First-principles data

| Formula | Symmetry | Case | experimental value | Functional | Total magnetic moment per atom [μB/atom] |
|---|---|---|---|---|---|
| Hf2TiN3 | P63mc | - | - | r2SCAN | 0.0 |
| Heusler FeNi2Ga | - | parallel spin configuration | FeNi2Ga (orthorhombic martensite): saturation moment per atom 0.792 μB (5 K) | mTASK | 1.0 |
| SrCa2O3 | P-3m1, #164 | - | - | r2SCAN | 0.0 |
| MnFeB2(010) slab | Amm2, #38 | t_film = 8.7 Å | - | HISS | 1.4 |
| La31Sb | Pm-3m, #221 | - | - | r2SCAN | 0.0 |
| Li2CeN2 | P-3m1 | - | - | r2SCAN | 0.0 |
| KLaMgTeO6 | I-4 | - | - | HSEsol | 0.0 |
| CoIn2NpO8 | C2/m, #12 | - | - | r2SCAN+U | 0.0 |